Simulation summary

| formula | symmetry | system | theory | remark | result |
|---|---|---|---|---|---|
| As2SO6 | P21212 | tin-on-arsenic substitution, at the defect's most favorable μ limit | r2SCAN+rVV10 with HSE06 band edges | - | defect formation energy E^f for a mid-gap Fermi level 0.81 eV |
| La2Si3O9(10-10) surface | P63/m | - | r2SCAN+rVV10 | - | surface electron affinity (semilocal DFT) 2.05 eV; surface semilocal ionization energy 6.86 eV |
| Y4SiC2 | Cmcm | - | r2SCAN+rVV10 | - | calculated density 4.77 g/cm³; energy relative to competing phases 32 meV per atom; cohesive energy Ec 5.94 eV/atom; density of states at the Fermi energy 0.29 per eV per atom |
| K2AgSbO4 | I-4 | - | PBEsol | doubtful | average ε∞ 3.943; n∞ (orientational average) 1.986 |
| MnNiSn | F-43m | - | r2SCAN | - | nearest-neighbour Mn–Ni distance 2.55 Å; nearest-neighbour Ni–Sn distance 2.55 Å |
| YMg6Ni6 | Immm | - | r2SCAN | - | worst-axis ρ0λ 21.9 ×10⁻¹⁶ Ω m² |
| Ba3Cu2Sc2O5S2 | I4/mmm | conduction electrons | HSE06+SOC | - | thermoelectric power at 300 K and a carrier density of 1e+18 cm⁻³ -408 uV/K; thermoelectric power at 300 K and a carrier density of 1e+19 cm⁻³ -216 uV/K; thermoelectric power at 300 K and a carrier density of 1e+20 cm⁻³ -65 uV/K |
| Zr2Ni2GaBi | I-42d | - | HSE06 | - | calculated band-gap energy 0.59 eV |
| La4AuIn | P21/m | - | r2SCAN | - | ε″ (interband, 0.5 eV) 83; ε″ (interband, 0.75 eV) 52; ε″ (interband, 1 eV) 42; ε″ (interband, 1.25 eV) 37; ε″ (interband, 1.5 eV) 30; ε″ (interband, 2 eV) 21 |
| SrNiPdZn | R3m | - | r2SCAN | - | average volume per atom 20.7 Å3/atom |
| ScZrTaO6 | P42nm | +1.5% shear strain between [001] and [110] | PBEsol | - | hole eff. mass (directional harmonic avg.) 2.035 m_0; strain-induced change in total energy 0.665 meV per atom; τ_shear 1.405 GPa |
| LaTaN2O | Fmmm | -1.5% uniaxial strain along [100] | HSE06 | doubtful | electron effective mass 0.29 m_0 |
| scandium orthotantalate | P21/c | - | r2SCAN+SOC | - | spin splitting of the valence band 0.00 meV; VB spin-splitting coefficient α 0.00 eV Å; conduction band spin-splitting energy 0.00 meV; SOC-induced spin-splitting parameter α (conduction band) 0.00 eV Å |
| C6H16Cl4CoN2 | C2/c | - | r2SCAN+rVV10 | - | local magnetic moment on Co 2.49 μB |
| ordered Cd0.2Zn0.8O | I-4 | - | HSE06+D3 | - | calculated band-gap energy 2.01 eV |
| Th3Pt4Al4 | Immm | - | r2SCAN | - | zz component of the Al electric-field-gradient tensor in its principal axis system 1.54 ×10²¹ V/m²; (Vxx − Vyy)/Vzz at the Al site 0.37; Al NQCC (absolute value) 5.47 MHz; max. NQR freq. (Al) 1.60 MHz |
| LaPt2In3 | P6/mmm | - | r2SCAN | - | volume-normalized absorption cross section of a small nanosphere in water (400–700 nm) 21 μm²/μm³; volume-normalized absorption cross section of a small nanosphere in water (700–1350 nm) 7.0 μm²/μm³ |
| NiSi2P3 | Imm2 | - | r2SCAN | - | average interband contribution to Im(ε) in the 800–2500 nm range 11 |
| Al2Sn(BO3)2F2 | I41/amd | missing tin atom | r2SCAN with HSE06 band edges | further charges may be stable | zero-phonon line for electron capture in charge state -1 2.42 eV; reorganisation energy λ for electron capture by a centre of charge -1 1.69 eV; mean phonon energy of the q → q − 1 electron-capture transition with q = -1 102 meV; lower bound on the electron–phonon coupling strength (Huang–Rhys S) for electron capture at defect charge -1 16.5; classical NMP barrier (e⁻ capture, initial charge state -1) 0.08 eV |
| ordered In0.5Ga1.5O3 | P-1 | 300 K | r2SCAN | - | κ_lat (a axis) 15 W/(m·K); lattice thermal conductivity along the b axis 9.5 W/(m·K); c-axis lattice thermal conductivity 12 W/(m·K) |
| Nb3Al2C | P4132 | neutral missing aluminum atom, under aluminum-rich conditions | r2SCAN | - | ΔEf 2.87 eV |
| tetragonal AlGaAs2(100) [zincblende (110)] grown on rhombohedral bismuth telluride (0001) | - | - | r2SCAN+rVV10 | - | work per unit area to separate the interface into two free surfaces 0.28 J m⁻²; shortest nearest-neighbour distance across the interface 3.03 Å |
| MgBr2 on ZrNCl | - | - | r2SCAN+rVV10 | - | interlayer adhesion energy 10.6 meV/Å²; interfacial distance 3.35 Å; interface dipole 0.0123 eV |
| YCoRhGe2 | I-4m2 | - | r2SCAN | - | electronic density of states at the Fermi level N(EF) 0.49 per eV per atom |